Cu2ZrSe3 [C2/m], n-type carriers / r2SCAN+SOC (remark: The undoped crystal's own electrons and holes change the coefficient by 10 μV/K or more up to 10¹⁸ per cm³ at 600 K and up to 10¹⁹ at 900 K, and the second set's often at heavier doping and lower temperature too. Those values hang on the gap, and on giving electrons and holes the same relaxation time. r2SCAN usually makes a gap too narrow) / 600 K Seebeck coefficient when doped to 1e+18 carriers per cubic centimeter: -416 uV/K / 600 K Seebeck coefficient when doped to 1e+19 carriers per cubic centimeter: -401 uV/K / 600 K Seebeck coefficient when doped to 1e+20 carriers per cubic centimeter: -213 uV/K / 600 K Seebeck coefficient when doped to 1e+21 carriers per cubic centimeter: -41 uV/K